Calculated properties

Na2MoF5 (C2/c, No. 15) by r2SCAN+U → spontaneous magnetization 0.31 T
Ni5Pt7 (C2/m, No. 12) by r2SCAN → spontaneous magnetization 0.49 T, spin polarisation at the Fermi level -53 %
Na5Fe3F14 (P2_1/c, No. 14) by r2SCAN+U → spontaneous magnetization 0.21 T [expt.: Na5Fe3F14 (γ, P42212): saturation moment per atom = 0.226 μB (powder, extrapolated to 0 K)]
Ce2UPu3P6 (C2/m, No. 12) by r2SCAN → spontaneous magnetization 0.78 T, spin polarisation at the Fermi level 83 %